DFT results

Calculations on Na2(O2)Cl (C2/m) with r²SCAN yield a valence band effective density of states Nv at 300 K of 1.9e+20 per cm³, a ΔE to next VB (same spin) of 2.72 eV and an energy separation between the spin-up and spin-down valence-band maxima of 0.54 eV. Calculations on monoclinic Ti2LaSrO6 (Pc, monoclinic) with r2SCAN+U yield a valence band effective density of states Nv at 300 K of 2.2e+20 per cm³ and a ΔE to next VB (same spin) of 0.00 eV. Calculations on orthorhombic Na3GdC3O9 (Ama2, orthorhombic) with r²SCAN yield a valence band effective density of states Nv at 300 K of 8.5e+19 per cm³, a ΔE to next VB (same spin) of 0.17 eV and an energy separation between the spin-up and spin-down valence-band maxima of 0.12 eV. With r2SCAN+U, we obtain for orthorhombic FeCoFrF6 (Imma, orthorhombic) a valence band effective density of states Nv at 300 K of 3.8e+20 per cm³, a ΔE to next VB (same spin) of 0.00 eV and an energy separation between the spin-up and spin-down valence-band maxima of 0.48 eV. With r2SCAN+U+rVV10, we obtain for monoclinic MnCdKCl6 (C2/c, monoclinic) a valence band effective density of states Nv at 300 K of 2.6e+20 per cm³, a ΔE to next VB (same spin) of 0.00 eV and an energy separation between the spin-up and spin-down valence-band maxima of 0.49 eV. Calculations on rhombohedral AmNa2IO6 (R-3, rhombohedral) with r²SCAN yield a valence band effective density of states Nv at 300 K of 5.1e+20 per cm³, a ΔE to next VB (same spin) of 0.00 eV and an energy separation between the spin-up and spin-down valence-band maxima of 2.10 eV. With r²SCAN, we obtain for Mg2ScNpN4 (P2/m) a valence band effective density of states Nv at 300 K of 3.3e+20 per cm³, a ΔE to next VB (same spin) of 0.59 eV and an energy separation between the spin-up and spin-down valence-band maxima of 1.00 eV. With r2SCAN+U, we obtain for monoclinic VMgP4O12 (C2/c, monoclinic) a valence band effective density of states Nv at 300 K of 6.1e+20 per cm³ and a ΔE to next VB (same spin) of 0.00 eV. Calculations on trigonal PtGdSbO6 (P312, trigonal) with r²SCAN yield a valence band effective density of states Nv at 300 K of 4e+20 per cm³, a ΔE to next VB (same spin) of 0.15 eV and an energy separation between the spin-up and spin-down valence-band maxima of 0.04 eV. Calculations on trigonal RuPaCrO6 (P-31c, trigonal) with r2SCAN+U yield a valence band effective density of states Nv at 300 K of 8.5e+19 per cm³, a ΔE to next VB (same spin) of 0.07 eV and an energy separation between the spin-up and spin-down valence-band maxima of 0.57 eV. With r2SCAN+U, we obtain for monoclinic VHfO4 (C2/m, monoclinic) a valence band effective density of states Nv at 300 K of 3.7e+20 per cm³, a ΔE to next VB (same spin) of 0.03 eV and an energy separation between the spin-up and spin-down valence-band maxima of 1.92 eV. With r2SCAN+rVV10, we obtain for RbScPuBr6 (P-31c) a valence band effective density of states Nv at 300 K of 5.1e+20 per cm³ and a ΔE to next VB (same spin) of 0.00 eV. Calculations on triclinic W2SnMnLi4O12 (P1, triclinic) with r2SCAN+U yield a valence band effective density of states Nv at 300 K of 3e+20 per cm³, a ΔE to next VB (same spin) of 0.05 eV and an energy separation between the spin-up and spin-down valence-band maxima of 0.20 eV. With r2SCAN+U, we obtain for orthorhombic Nb2NiO6 (Pbcn, orthorhombic) a valence band effective density of states Nv at 300 K of 4.1e+20 per cm³, a ΔE to next VB (same spin) of 0.00 eV and an energy separation between the spin-up and spin-down valence-band maxima of 0.30 eV. With r2SCAN+U, we obtain for rhombohedral CuCo2Fe3P6O24 (R3, rhombohedral) a valence band effective density of states Nv at 300 K of 3.6e+20 per cm³, a ΔE to next VB (same spin) of 0.01 eV and an energy separation between the spin-up and spin-down valence-band maxima of 0.02 eV. With r2SCAN+rVV10, we obtain for BaAgPuS3 (Cmcm) a valence band effective density of states Nv at 300 K of 2.2e+19 per cm³, a ΔE to next VB (same spin) of 0.14 eV and an energy separation between the spin-up and spin-down valence-band maxima of 1.37 eV.